r²SCAN+D4 run on cubic Al3 In1 N4 (P-43m, No. 215) finished: average volume per atom = 11.5 Å³/atom